Li2 S4 Sn1 Sr1 (I-42m, tetragonal), gap: HSE06, wavelength: 589, thickness: 500 by PBE with spin-orbit coupling, by independent particles and with the shift to HSE06's gap, at 589 nm -> refractive index at 589 nm, if that lies below the direct gap with spin-orbit coupling 2.35, birefringence at 589 nm, if that lies below the direct gap with spin-orbit coupling 0.055